Simulation summary

According to r2SCAN meta-GGA, NaCmTiO$_4$ (P4/nmm, tetragonal) has an electron density of states mass of 2.4 m_e, an effective density of conduction states at 300 K of 9.6e+19 per cm³, a distance to the next conduction band of its spin of 0.00 eV, a hole mass of 2.2 m_e, a hole density of states mass of 7.6 m_e and an effective density of valence states at 300 K of 5.2e+20 per cm³.
At the SevenNet-0 (machine-learned potential) level, Ru$_4$FeZr (F$\bar{4}$3m, cubic) shows a longitudinal speed of sound in a polycrystal of 4.976 km/s, a transverse speed of sound in a polycrystal of 1.110 km/s and an elastic Debye temperature of 150.3 K.
At the DFT (PBEsol) level, Al$_2$PdFe$_4$ (R$\bar{3}$m, rhombohedral) (external pressure of 2 GPa) shows a density of states within about 0.2 eV of the Fermi level of 0.428 states/eV per atom, a spin polarisation near the Fermi level of 12.47 % and a largest spin moment on one atom of 2.216 μB.
According to r2SCAN+rVV10, C$_{22}$H$_{24}$Cd$_2$N$_6$O$_{14}$ (P$\bar{1}$, triclinic) has a mean Bader basin volume (N) of 12.6 Å³, a mean Bader basin volume (H) of 4.1 Å³, a mean Bader basin volume (Cd) of 14.7 Å³, a mean Bader basin volume (C) of 8.5 Å³ and a mean Bader basin volume (O) of 16.6 Å³.
At the r2SCAN+rVV10 level, a film of TaC(100) (Fm$\bar{3}$m) on LaMg$_2$(100) (Fd$\bar{3}$m) shows a work of separation of 2.03 J/m², a shortest distance across of 2.21 Å and a contact potential of 0.111 eV.
According to r2SCAN meta-GGA, MoTa$_3$Rb$_2$O$_{12}$ (R$\bar{3}$m, rhombohedral) has a magnetisation of 0.041 T and a spin polarisation at Fermi level of -98 %.
According to r2SCAN meta-GGA, Sn$_3$Rh$_9$Y$_3$P$_2$ (P$\bar{6}$2m, hexagonal) (remark: metallic, and in good metals electrons carry most of the heat) has a bulk over shear modulus of 2.35, a longitudinal sound speed of 5.30 km/s, a transverse sound speed of 2.76 km/s, a mean sound speed of 3.09 km/s, a Debye temperature of 359 K and a minimum lattice thermal conductivity of 0.92 W/(m K).
At the r2SCAN + spin-orbit coupling level, GaLaOSe$_2$ (Pca2$_1$, orthorhombic) shows a undoped Seebeck coefficient with scattering by density of states (900 K) of 488 μV/K.
At the r2SCAN meta-GGA level, chinleite-(Nd) (NaNd(SO$_4$)$_2$·H$_2$O) (remark: has imaginary modes) shows a most imaginary phonon frequency of -156 cm-1, a highest phonon frequency of 3794 cm-1 and a highest longitudinal phonon frequency at gamma of 3794 cm-1.
According to DFT (PBEsol), VAg$_3$Te$_4$ (P$\bar{4}$3m, cubic) (remark: without LO-TO splitting) has a highest zone-center phonon of 256 cm⁻¹.
At the MACE-MPA-0 (machine-learned potential) level, ZnCoRhTa (I$\bar{4}$m2, tetragonal) (external pressure of 5 GPa) shows a lowest optical phonon at the zone centre (negative if imaginary) of 124.3 cm⁻¹.
At the r2SCAN meta-GGA level, PdNiCu2 (R-3m) shows a magnetic moment of 0.1 μB per atom.
At the r2SCAN meta-GGA level, Mn$_{12}$Gd (Imm2, orthorhombic) shows a mean interband ε2 from 800 to 2500 nm of 34.
According to r2SCAN meta-GGA, ZnNi$_5$Sc$_6$ (Cmmm, orthorhombic) has a volume of 16 Å³ per atom.
At the rSCAN level, Hg$_2$Mg$_4$STe$_5$ (P3m1, trigonal) (external pressure of 3 GPa) shows a calculated band gap of 0.0 eV.
According to r2SCAN+rVV10, the (210) surface of AlSbO4 (P-421m) (remark: may be polar) has a surface energy of 1.9 J/m².
According to r2SCAN meta-GGA, ZnAlGa$_2$Sc$_{12}$ (Imm2, orthorhombic) has a density of 3.764 g/cm³, a mean distance to the nearest neighbour of 3.033 Å, a lattice constant a of 6.267 Å, a lattice constant b of 9.995 Å, a lattice constant c of 10.86 Å and a mean distance from Al to its 12 nearest neighbours of 3.091 Å.
At the r2SCAN meta-GGA level, Cu$_{15}$Pd$_2$Y$_2$ (R$\bar{3}$m, rhombohedral) shows an interband ε2 (0.5 eV) of 140, an interband ε2 (0.75 eV) of 59, an interband ε2 (1 eV) of 39, an interband ε2 (1.25 eV) of 24, an interband ε2 (1.5 eV) of 15 and an interband ε2 (2 eV) of 15.
According to r2SCAN meta-GGA, CmHPo (P$\bar{6}$m2, hexagonal) has an electrons per atom (filled shells, Po 6p) of 4.3 and a band centre from the valence band top (filled shells, Po 6p) of -1.83 eV.
At the r2SCAN meta-GGA level, Hg$_3$Au$_2$Sc$_3$ (P$\bar{6}$2m, hexagonal) shows a states at Fermi level with spin-orbit coupling of 0.66 per eV per atom.
At the r2SCAN+rVV10 level, TlCaCl3 (Cmcm) shows a field gradient Vzz (Tl) of -2.26 ×10²¹ V/m², a field gradient's asymmetry (Tl) of 0.17, a field gradient Vzz (Ca) of 0.80 ×10²¹ V/m², a field gradient's asymmetry (Ca) of 0.40, a quadrupole coupling size (Ca) of 0.788 MHz and a highest NQR line (Ca) of 0.166 MHz.
At the DFT (PBEsol) level, Cu$_3$K$_3$P$_2$ (R$\bar{3}$m, rhombohedral) (external pressure of 4 GPa) shows a calculated smallest direct gap of 0.966 eV.
According to r2SCAN+rVV10, a film of ThTe(111) (Pm$\bar{3}$m) on NiCl$_2$(0001) (R$\bar{3}$m) (remark: this method failed a lab check: work of separation) has a work of separation of 1.59 J/m².
At the r2SCAN meta-GGA level, an AuPdF$_4$(010) slab (C2/c, monoclinic) (terminated by a half-occupied layer of Au over 2 F) shows an outer atoms move out from slab middle (Au) of -1.41 Å.
At the r2SCAN+rVV10 level, Hg$_3$Bi$_2$S$_2$Cl$_8$ (C2/m, monoclinic) (for T = 300 K) shows a lattice thermal conductivity within one 100 nm grain (a) of 0.80 W/(m K), a lattice thermal conductivity within one 100 nm grain (b) of 0.72 W/(m K) and a lattice thermal conductivity within one 100 nm grain (c) of 0.58 W/(m K).
At the r2SCAN+rVV10 level, C8H10Br2Cl4N6O2Pd (P-1) shows a shear modulus of 7.2 GPa, a Young's modulus of 19.0 GPa, a Poisson ratio of 0.31, a density of 2.41 g/cm³, a hydrostatic bulk modulus of 14.7 GPa and a universal anisotropy index of 4.4.
At the r2SCAN with HSE06 band edges level, interstitial H in CuAl3P2Se2 (P-4m2) shows a transition level above valence band (+1/-1) of 0.79 eV and a transition level below conduction band (+1/-1) of 1.11 eV.
According to r2SCAN meta-GGA, Au$_6$AgGe (P4/mmm, tetragonal) has a bulk modulus of 131 GPa.
At the r2SCAN meta-GGA level, BaHgIn3 (I4mm) shows a volume of 29 Å³ per atom.
At the r2SCAN+rVV10 level, Rb2Sb2Te3S (P1) shows a calculated least direct gap of 1.49 eV and a calculated band gap with spin-orbit coupling of 1.23 eV.
At the r2SCAN meta-GGA level, Nb2FeIn (P4/mmm) shows a field gradient Vzz (In) of -9.20 ×10²¹ V/m², a field gradient's asymmetry (In) of 0.23, a quadrupole coupling size (In) of 172 MHz and a highest NQR line (In) of 28.5 MHz.
At the r2SCAN meta-GGA level, IrMo$_3$ (Pm$\bar{3}$n, cubic) shows a magnetic moment of 0.0 μB per atom.